DFT results

According to MACE-MPA-0 (machine-learned potential), tin dioxide (SnO₂) in P3₂21 has a cell volume V of 174.2 Å³, a number of formula units Z of 3 and a volume per atom of 19.35 Å³.
According to r2SCAN+D3(BJ), carbon dioxide (CO₂) in P4₂/mnm (remark: doubtful: two programs disagree under rVV10) has a conventional cell volume of 83.87 Å³ and a number of formula units Z of 2.
According to AM05, Ag₉InSbBi in P3m1 has a cell volume of 227.6 Å³ and a number of atoms in the cell of 12.
According to r2SCAN meta-GGA, InSn in P4/mmm has a conventional cell volume of 53.83 Å³, a number of formula units Z of 1 and a volume per atom of 26.92 Å³.
According to r2SCAN meta-GGA, KCoCrF₆ in I4̄m2 has a unit cell volume (18 atoms) of 244.4 Å³.
According to PET-OMat-S (machine-learned potential), Y₄BiP₃S₄ in I4̄2m has a cell volume V of 502.9 Å³ and a number of formula units Z of 2.
At the DFT (PBEsol) level, thortveitite (scandium disilicate) in C2/m shows a unit cell volume of 253.0 Å³ and a number of atoms in the cell of 22.
At the PET-OMat-S (machine-learned potential) level, Rh₅Pb₃ in Cmmm shows a conventional cell volume of 283.3 Å³ and a number of atoms in the cell of 16.